DFT results

* Sc4CSb2 (space group I4/mmm): r²SCAN site-projected magnetic moment of C -0.05 μB
* AgCu2Cl6 (space group #2): r2SCAN+U+rVV10 site-projected magnetic moment of Ag 0.38 μB, site-projected magnetic moment of Cu 0.58 μB
* Gd6NpO12 (space group #148): r²SCAN site-projected magnetic moment of Np 1.03 μB
* KNi3(CO3)4 (space group #155): r2SCAN+U site-projected magnetic moment of Ni 1.66 μB
* Fr2RbFeF6 (space group #225): r2SCAN+U site-projected magnetic moment of Fe 4.10 μB, site-projected magnetic moment of F 0.09 μB
* Pd2PtAg (space group R3m): r²SCAN site-projected magnetic moment of Pt 0.26 μB
* BaMg2IrIn (space group #123): r²SCAN site-projected magnetic moment of Ba 0.05 μB
* KNpPuBr6 (space group #163): r2SCAN+U site-projected magnetic moment of Np 3.85 μB, site-projected magnetic moment of Pu 5.51 μB
* CoPa2MoO8 (space group #82): r2SCAN+U site-projected magnetic moment of Co 2.60 μB, site-projected magnetic moment of Mo -1.08 μB
* MnZr2TiS6 (space group #146): r²SCAN site-projected magnetic moment of Mn 4.17 μB, site-projected magnetic moment of Ti -0.85 μB
* Rb2Cr2TiTe6 (space group C2/m): r2SCAN+rVV10 site-projected magnetic moment of Cr 3.15 μB, site-projected magnetic moment of Ti 0.17 μB
* LaFe3Si2 (space group #194): r²SCAN site-projected magnetic moment of La -0.09 μB, site-projected magnetic moment of Si -0.06 μB
* PbPu(AsO4)2 (space group #12): r²SCAN site-projected magnetic moment of Pu 3.53 μB
* SrFeTeO6 (space group #163): r2SCAN+U site-projected magnetic moment of Fe 3.40 μB
* Cs3CeBi2Se6 (space group #12): r2SCAN+rVV10 site-projected magnetic moment of Ce 1.02 μB
* Cs2CrH4F10 (space group #14): r2SCAN+U site-projected magnetic moment of Cr 1.62 μB